Calculated properties

Q: What does r2SCAN meta-GGA give for In6AsSb5 (C2)?
A: The computed gap between filled and empty levels is 0.000 eV.

Task: estimate the r2SCAN+SOC result for p-type conduction in BaGa4O7 (P6_3/m).
Answer: highest power factor over relaxation time (300 K) 24 ×10¹⁰ W/(m K² s), highest power factor over relaxation time (600 K) 32 ×10¹⁰ W/(m K² s) and highest power factor over relaxation time (900 K) 33 ×10¹⁰ W/(m K² s)